PrCr2Al20 in Fd-3m | r2SCAN | imaginary dielectric function ε2 (interband only) at 0.5 eV: 165 | imaginary dielectric function ε2 (interband only) at 0.75 eV: 137 | imaginary dielectric function ε2 (interband only) at 1 eV: 96 | imaginary dielectric function ε2 (interband only) at 1.25 eV: 58 | imaginary dielectric function ε2 (interband only) at 1.5 eV: 42 | imaginary dielectric function ε2 (interband only) at 2 eV: 29
Sc2HfNbN4 in P2/m | r2SCAN | imaginary dielectric function ε2 (interband only) at 0.5 eV: 8.4 | imaginary dielectric function ε2 (interband only) at 0.75 eV: 9.4 | imaginary dielectric function ε2 (interband only) at 1 eV: 15 | imaginary dielectric function ε2 (interband only) at 1.25 eV: 26 | imaginary dielectric function ε2 (interband only) at 1.5 eV: 15 | imaginary dielectric function ε2 (interband only) at 2 eV: 4.6
Pd2AuSn2 in P-3m1 | r2SCAN | imaginary dielectric function ε2 (interband only) at 0.5 eV: 28 | imaginary dielectric function ε2 (interband only) at 0.75 eV: 27 | imaginary dielectric function ε2 (interband only) at 1 eV: 45 | imaginary dielectric function ε2 (interband only) at 1.25 eV: 63 | imaginary dielectric function ε2 (interband only) at 1.5 eV: 32 | imaginary dielectric function ε2 (interband only) at 2 eV: 19
HgPdRh2O6 in Cmmm | r2SCAN | imaginary dielectric function ε2 (interband only) at 0.5 eV: 24 | imaginary dielectric function ε2 (interband only) at 0.75 eV: 12 | imaginary dielectric function ε2 (interband only) at 1 eV: 7.4 | imaginary dielectric function ε2 (interband only) at 1.25 eV: 4.7 | imaginary dielectric function ε2 (interband only) at 1.5 eV: 3.6 | imaginary dielectric function ε2 (interband only) at 2 eV: 4.8
Ta3Co in Pm-3n | r2SCAN | imaginary dielectric function ε2 (interband only) at 0.5 eV: 84 | imaginary dielectric function ε2 (interband only) at 0.75 eV: 74 | imaginary dielectric function ε2 (interband only) at 1 eV: 66 | imaginary dielectric function ε2 (interband only) at 1.25 eV: 61 | imaginary dielectric function ε2 (interband only) at 1.5 eV: 52 | imaginary dielectric function ε2 (interband only) at 2 eV: 41
Ru2AlGe in P4/mmm | r2SCAN | imaginary dielectric function ε2 (interband only) at 3 eV: 14 | imaginary dielectric function ε2 (interband only) at 5 eV: 7.3
CaY2AlN in P4/mmm | r2SCAN | imaginary dielectric function ε2 (interband only) at 3 eV: 12 | imaginary dielectric function ε2 (interband only) at 5 eV: 5.2
Sr3InP in C2/m | r2SCAN+rVV10 | imaginary dielectric function ε2 (interband only) at 0.5 eV: 8.1 | imaginary dielectric function ε2 (interband only) at 0.75 eV: 10 | imaginary dielectric function ε2 (interband only) at 1 eV: 8.7 | imaginary dielectric function ε2 (interband only) at 1.25 eV: 8.6 | imaginary dielectric function ε2 (interband only) at 1.5 eV: 11 | imaginary dielectric function ε2 (interband only) at 2 eV: 12
Sc3HfAl8 in P3m1 | r2SCAN | imaginary dielectric function ε2 (interband only) at 0.5 eV: 71 | imaginary dielectric function ε2 (interband only) at 0.75 eV: 43 | imaginary dielectric function ε2 (interband only) at 1 eV: 41 | imaginary dielectric function ε2 (interband only) at 1.25 eV: 30 | imaginary dielectric function ε2 (interband only) at 1.5 eV: 27 | imaginary dielectric function ε2 (interband only) at 2 eV: 29
TmCo3B2 in P6/mmm | r2SCAN | imaginary dielectric function ε2 (interband only) at 0.5 eV: 43 | imaginary dielectric function ε2 (interband only) at 0.75 eV: 41 | imaginary dielectric function ε2 (interband only) at 1 eV: 35 | imaginary dielectric function ε2 (interband only) at 1.25 eV: 27 | imaginary dielectric function ε2 (interband only) at 1.5 eV: 27 | imaginary dielectric function ε2 (interband only) at 2 eV: 19
Zr5Rh3 in P63/mcm | r2SCAN | imaginary dielectric function ε2 (interband only) at 3 eV: 20 | imaginary dielectric function ε2 (interband only) at 5 eV: 9.3
Ti4NbN2 in R-3m | r2SCAN | imaginary dielectric function ε2 (interband only) at 0.5 eV: 83 | imaginary dielectric function ε2 (interband only) at 0.75 eV: 57 | imaginary dielectric function ε2 (interband only) at 1 eV: 33 | imaginary dielectric function ε2 (interband only) at 1.25 eV: 25 | imaginary dielectric function ε2 (interband only) at 1.5 eV: 22 | imaginary dielectric function ε2 (interband only) at 2 eV: 19
YSbAs2 in Pm | r2SCAN+rVV10 | imaginary dielectric function ε2 (interband only) at 3 eV: 17 | imaginary dielectric function ε2 (interband only) at 5 eV: 9.5
Hf3Al3C5 in P6_3/mmc | r2SCAN | imaginary dielectric function ε2 (interband only) at 3 eV: 6.0 | imaginary dielectric function ε2 (interband only) at 5 eV: 8.3
Sr2NiPd3Ga4 in P-4m2 | r2SCAN | imaginary dielectric function ε2 (interband only) at 3 eV: 4.9 | imaginary dielectric function ε2 (interband only) at 5 eV: 4.2
ScMg2Al in Cmcm | r2SCAN | imaginary dielectric function ε2 (interband only) at 3 eV: 12 | imaginary dielectric function ε2 (interband only) at 5 eV: 6.5
Pd2Cu2Au5 in P-1 | r2SCAN | imaginary dielectric function ε2 (interband only) at 0.5 eV: 59 | imaginary dielectric function ε2 (interband only) at 0.75 eV: 26 | imaginary dielectric function ε2 (interband only) at 1 eV: 13 | imaginary dielectric function ε2 (interband only) at 1.25 eV: 15 | imaginary dielectric function ε2 (interband only) at 1.5 eV: 15 | imaginary dielectric function ε2 (interband only) at 2 eV: 13
CdBi2 in I4/mmm | r2SCAN+rVV10 | imaginary dielectric function ε2 (interband only) at 0.5 eV: 88 | imaginary dielectric function ε2 (interband only) at 0.75 eV: 33 | imaginary dielectric function ε2 (interband only) at 1 eV: 21 | imaginary dielectric function ε2 (interband only) at 1.25 eV: 32 | imaginary dielectric function ε2 (interband only) at 1.5 eV: 24 | imaginary dielectric function ε2 (interband only) at 2 eV: 17
La2Ni4In5 in Fmmm | r2SCAN | imaginary dielectric function ε2 (interband only) at 0.5 eV: 99 | imaginary dielectric function ε2 (interband only) at 0.75 eV: 57 | imaginary dielectric function ε2 (interband only) at 1 eV: 32 | imaginary dielectric function ε2 (interband only) at 1.25 eV: 25 | imaginary dielectric function ε2 (interband only) at 1.5 eV: 21 | imaginary dielectric function ε2 (interband only) at 2 eV: 14
Y3Pd5 in P-62m | r2SCAN | imaginary dielectric function ε2 (interband only) at 3 eV: 13 | imaginary dielectric function ε2 (interband only) at 5 eV: 6.6
MnPd2Zn in I4/mmm | r2SCAN | imaginary dielectric function ε2 (interband only) at 3 eV: 12 | imaginary dielectric function ε2 (interband only) at 5 eV: 6.2
Ta5W4Ru in P4/mmm | r2SCAN | imaginary dielectric function ε2 (interband only) at 0.5 eV: 80 | imaginary dielectric function ε2 (interband only) at 0.75 eV: 42 | imaginary dielectric function ε2 (interband only) at 1 eV: 41 | imaginary dielectric function ε2 (interband only) at 1.25 eV: 43 | imaginary dielectric function ε2 (interband only) at 1.5 eV: 27 | imaginary dielectric function ε2 (interband only) at 2 eV: 21
La2MgRh4P3 in P-4m2 | r2SCAN | imaginary dielectric function ε2 (interband only) at 3 eV: 15 | imaginary dielectric function ε2 (interband only) at 5 eV: 8.2
Au4ZnIn2Sn3 in P3m1 | r2SCAN | imaginary dielectric function ε2 (interband only) at 0.5 eV: 75 | imaginary dielectric function ε2 (interband only) at 0.75 eV: 55 | imaginary dielectric function ε2 (interband only) at 1 eV: 53 | imaginary dielectric function ε2 (interband only) at 1.25 eV: 51 | imaginary dielectric function ε2 (interband only) at 1.5 eV: 43 | imaginary dielectric function ε2 (interband only) at 2 eV: 26
Pd2PtCu5 in I4/mmm | r2SCAN | imaginary dielectric function ε2 (interband only) at 0.5 eV: 28 | imaginary dielectric function ε2 (interband only) at 0.75 eV: 36 | imaginary dielectric function ε2 (interband only) at 1 eV: 45 | imaginary dielectric function ε2 (interband only) at 1.25 eV: 32 | imaginary dielectric function ε2 (interband only) at 1.5 eV: 26 | imaginary dielectric function ε2 (interband only) at 2 eV: 18
ZrTiZnN in Cmcm | r2SCAN | imaginary dielectric function ε2 (interband only) at 0.5 eV: 57 | imaginary dielectric function ε2 (interband only) at 0.75 eV: 36 | imaginary dielectric function ε2 (interband only) at 1 eV: 27 | imaginary dielectric function ε2 (interband only) at 1.25 eV: 24 | imaginary dielectric function ε2 (interband only) at 1.5 eV: 22 | imaginary dielectric function ε2 (interband only) at 2 eV: 24
AuSn in Pnma | r2SCAN | imaginary dielectric function ε2 (interband only) at 3 eV: 9.3 | imaginary dielectric function ε2 (interband only) at 5 eV: 4.5
Ca8Pd2Al in C2/m | r2SCAN | imaginary dielectric function ε2 (interband only) at 3 eV: 3.9 | imaginary dielectric function ε2 (interband only) at 5 eV: 3.8
Mg5AgGa6 in Immm | r2SCAN | imaginary dielectric function ε2 (interband only) at 0.5 eV: 79 | imaginary dielectric function ε2 (interband only) at 0.75 eV: 33 | imaginary dielectric function ε2 (interband only) at 1 eV: 29 | imaginary dielectric function ε2 (interband only) at 1.25 eV: 30 | imaginary dielectric function ε2 (interband only) at 1.5 eV: 17 | imaginary dielectric function ε2 (interband only) at 2 eV: 17
Ca3AuSn3Bi2 in P-62m | r2SCAN+rVV10 | imaginary dielectric function ε2 (interband only) at 0.5 eV: 54 | imaginary dielectric function ε2 (interband only) at 0.75 eV: 38 | imaginary dielectric function ε2 (interband only) at 1 eV: 35 | imaginary dielectric function ε2 (interband only) at 1.25 eV: 20 | imaginary dielectric function ε2 (interband only) at 1.5 eV: 14 | imaginary dielectric function ε2 (interband only) at 2 eV: 15
Pd2SbTe in P-6m2 | r2SCAN | imaginary dielectric function ε2 (interband only) at 3 eV: 7.2 | imaginary dielectric function ε2 (interband only) at 5 eV: 7.9
YAu2Zn3 in P6/mmm | r2SCAN | imaginary dielectric function ε2 (interband only) at 0.5 eV: 135 | imaginary dielectric function ε2 (interband only) at 0.75 eV: 79 | imaginary dielectric function ε2 (interband only) at 1 eV: 38 | imaginary dielectric function ε2 (interband only) at 1.25 eV: 20 | imaginary dielectric function ε2 (interband only) at 1.5 eV: 15 | imaginary dielectric function ε2 (interband only) at 2 eV: 7.8